Ti4GeN3 [P63/mmc], partner: Al(111), face: (1 1 0)
functional: DFT-r2SCAN
r2SCAN work of adhesion to Al(111): 2.11 J/m^2